At the GGA-PBEsol level, monoclinic indium(I) selenide (space group C2/m, #12) (-2.4% biaxial strain in the (100) plane) shows a longest center-to-vertex distance in the Se coordination polyhedron of 2.888 Å and a strain component in the direction normal to (100) of 4.485 %.